Simulation summary

r2SCAN meta-GGA predicts that Pt4Pd7Ir (space group P-3m1, #164) has a unit cell volume (12 atoms) of 179.4 Å³.
r2SCAN+rVV10 gives ScAt3 (space group C2/m, #12) a volume of the unit cell (Z = 4) of 660.2 Å³.
r2SCAN+SOC predicts that PtPdIr8 (space group P4/m, #83) has a unit cell volume of 143.8 Å³ and a number of formula units Z of 1.
SevenNet-0 (machine-learned potential) predicts that WO3 (space group Pbcn, #60) has a volume of the unit cell of 461.0 Å³ and a number of formula units Z of 8.
r2SCAN meta-GGA predicts that Fe3Zn4 (space group P63/m) has a volume of the conventional unit cell (14 atoms) of 179.1 Å³.
GGA-PBE predicts that VPtNa2O4 (space group C2/m, #12) has a volume of the conventional unit cell (Z = 2) of 220.8 Å³.
GGA-PBEsol gives TaK3Se3Te (space group Cmc21, #36) a unit cell volume (32 atoms) of 1065 Å³ and a volume per atom of 33.28 Å³.
r2SCAN+rVV10 gives TlTa2S4 (space group P-6m2) a cell volume (14 atoms) of 309.8 Å³.
HSE06+D3 predicts that Hg4TeSe3 (space group Pmm2) has a cell volume of 235.7 Å³, a number of atoms in the cell of 8 and a volume per atom of 29.46 Å³.
DFT-LDA gives CaSiN2 (space group P4/nmm, #129) a volume of the unit cell of 88.88 Å³, a number of formula units Z of 2 and a volume per atom of 11.11 Å³.
MACE-MPA-0 (machine-learned potential) gives SnVAsO6 (space group P312) (remark: not the ground state) a conventional cell volume of 99.67 Å³, a number of formula units Z of 1 and a volume per atom of 11.07 Å³.
r2SCAN meta-GGA gives AlPt2MgBa (space group I-4m2, #119) a unit cell volume of 217.5 Å³, a number of atoms in the cell of 10 and a volume per atom of 21.75 Å³.